Simulation summary

| Formula | Theory | Result |
|---|---|---|
| Fd-3m ZrMo2(100) on I41md TaAs(001) | r2SCAN+rVV10 | shortest interfacial contact distance 2.55 Å |
| P6/mmm LaZn5(10-10) on Fd-3m Ge(110), fit 3 | r2SCAN+rVV10 | shortest interfacial contact distance 2.54 Å; interface dipole potential step ΔV -1.34 eV |
| Ti$_6$O(0001) [P-31c]/InGaSb$_2$(100) [P-4m2] [zincblende (110)] | r2SCAN+rVV10 | shortest interfacial contact distance 2.57 Å; interface dipole potential step ΔV 0.38 eV |
| LaNi$_2$(100) [Fd-3m]/MgS(100) [Fm-3m] | r2SCAN+rVV10 | shortest interfacial contact distance 2.51 Å; interface dipole potential step ΔV 0.289 eV |
| YMg(100) [Pm-3m]/Sr$_3$Ti$_2$O$_7$(001) [I4/mmm] | r2SCAN+rVV10 | shortest interfacial contact distance 2.14 Å; interface dipole potential step ΔV 1.66 eV |
| Cmcm Pd3S(001) on Ima2 Ca2Ga2O5(010) | r2SCAN+rVV10 | shortest interfacial contact distance 2.10 Å |
| V$_2$C(111) [Pbcn]/CaO(100) [Fm-3m] | r2SCAN+rVV10 | shortest interfacial contact distance 1.86 Å; interface dipole potential step ΔV 1.98 eV |
| Fm-3m PtIn2(110) on P-3m1 Rb2PtC2(11-20) | r2SCAN+rVV10 | shortest interfacial contact distance 2.54 Å; interface dipole potential step ΔV 2.15 eV |
| ScPt(110) [Pm-3m]/RbHgF$_3$(100) [Pm-3m], lattice match 2 | r2SCAN+rVV10 | shortest interfacial contact distance 1.86 Å; interface dipole potential step ΔV -0.859 eV |
| C(111) [Fd-3m]/MgGeO$_3$(110) [C2/c] | r2SCAN+rVV10 | shortest interfacial contact distance 1.39 Å |
| PtSn$_2$(110) [Fm-3m]/SnO$_2$(100) [P4$_2$/mnm] | r2SCAN+rVV10 | shortest interfacial contact distance 2.05 Å; interface dipole potential step ΔV -1.82 eV |
| Cmce Ga(100) on Pna21 BeSiN2(010) | r2SCAN+rVV10 | shortest interfacial contact distance 1.98 Å; interface dipole potential step ΔV 0.44 eV |
| Cu(111) [Fm-3m]/ThO$_2$(111) [Fm-3m] | r2SCAN+rVV10 | shortest interfacial contact distance 2.14 Å; interface dipole potential step ΔV 1.53 eV |
| ZrRh$_3$(100) [Pm-3m]/MgSe(100) [Fm-3m] | r2SCAN+rVV10 | shortest interfacial contact distance 2.64 Å; interface dipole potential step ΔV 1.97 eV |
| Cm B4C(010) on R3m GeTe(11-20) | r2SCAN+rVV10 | shortest interfacial contact distance 2.04 Å; interface dipole potential step ΔV -0.50 eV |
| IrO$_2$(100) [P4$_2$/mnm]/La$_2$TiO$_5$(001) [Pnma] | r2SCAN+rVV10 | shortest interfacial contact distance 1.86 Å; interface dipole potential step ΔV 2.25 eV |